Computed values

Calculations on cubic TiRh2Al (Fm-3m) with TM yield a unit-cell volume (Z = 4) of 223.8 Å³.
With PET-OMat-S (machine-learned potential), we obtain for RhMoAl2 (P4/mmm) a unit-cell volume (4 atoms) of 57.88 Å³.
With SevenNet-0 (machine-learned potential), we obtain for B2 RuSi a unit-cell volume (Z = 1) of 25.41 Å³.
Calculations on monoclinic W3HfO8 (P2/m) with DFT (r2SCAN) yield a unit-cell volume (12 atoms) of 138.0 Å³ and a volume per atom of 11.50 Å³.
With DFT (LDA), we obtain for hexagonal ZnZr3 (P6_3/mmc) a unit-cell volume of 152.7 Å³, a number of atoms in the cell of 8 and a volume per atom of 19.08 Å³.
With DFT (r2SCAN), we obtain for Ca3MgNi8O16 (Pm) a unit-cell volume of 265.4 Å³, a number of atoms in the cell of 28 and a volume per atom of 9.480 Å³.
Calculations on orthorhombic LaScS3 (Pnma) with DFT (r2SCAN) yield a unit-cell volume (Z = 4) of 457.6 Å³.
Calculations on cubic PtSi (P2_13) with DFT (r2SCAN) yield a unit-cell volume (Z = 4) of 120.1 Å³.
Calculations on orthorhombic Cd2Zn3S2Se3 (Imm2) with WC yield a unit-cell volume of 471.9 Å³, a number of formula units Z of 2 and a volume per atom of 23.59 Å³.
Calculations on LaAlO3 (I4/mcm) with MACE-MPA-0 (machine-learned potential) yield a unit-cell volume of 223.2 Å³ and a number of formula units Z of 4.
Calculations on hexagonal LaCl3 (P6_3/m) with MS0 yield a unit-cell volume of 216.5 Å³ and a number of formula units Z of 2.
Calculations on orthorhombic YF3 (Pnma) with hybrid DFT (HSE06) yield a unit-cell volume of 195.4 Å³ and a number of formula units Z of 4.
With GFN1-xTB (tight binding), we obtain for monoclinic SnGe2 (C2/m) a unit-cell volume of 319.8 Å³ and a number of atoms in the cell of 12.
Calculations on rhombohedral Ga5BN6 (R3) with DFT (r2SCAN) yield a unit-cell volume (hexagonal axes, 36 atoms) of 372.6 Å³.
Calculations on rhombohedral ordered Zr0.5Ti0.5Al2 (R-3m) with DFT (r2SCAN) yield a unit-cell volume (hexagonal axes, 36 atoms) of 603.0 Å³.
Calculations on rhombohedral InAlO3 (R-3c) with DFT (PBE) yield a unit-cell volume (hexagonal axes) of 308.2 Å³ and a number of formula units Z of 6.
Calculations on monoclinic FrRbAg2TeSe (C2/m) with DFT (PBEsol) yield a unit-cell volume (24 atoms) of 787.0 Å³ and a volume per atom of 32.79 Å³.
With DFT (PBEsol), we obtain for BeMg3O4 (P3m1) a unit-cell volume of 85.58 Å³ and a number of atoms in the cell of 8.
Calculations on orthorhombic ZnSnSbAs (I2_12_12_1) with r2SCAN+rVV10 yield a unit-cell volume (16 atoms) of 447.2 Å³ and a volume per atom of 27.95 Å³.
With SevenNet-l3i5 (machine-learned potential), we obtain for monoclinic In3GaAl2N4P2 (C2) a unit-cell volume of 390.0 Å³ and a number of formula units Z of 2.
With DFT (PBEsol), we obtain for hcp Cd a unit-cell volume of 41.74 Å³, a number of atoms in the cell of 2 and a volume per atom of 20.87 Å³.
With DFT (r2SCAN), we obtain for Tb4YN3 (R3m) a unit-cell volume (hexagonal axes) of 468.2 Å³ and a number of atoms in the cell of 24.
With SevenNet-0 (machine-learned potential), we obtain for monoclinic Ga2Si2S7 (C2/m) a unit-cell volume (22 atoms) of 497.7 Å³ and a volume per atom of 22.62 Å³.
Calculations on monoclinic Ga5PAs4 (Cm) with PET-OMat-S+D3(BJ) (machine-learned potential) yield a unit-cell volume of 447.2 Å³ and a number of formula units Z of 2.